DFT results

- Cs1 Li1 Mn1 S2 [#119]: r2SCAN net spin moment 0.0 μB/atom
- Cs2PbI2Cl2 [I4/mmm]: HSE06 volume 45 A^3/atom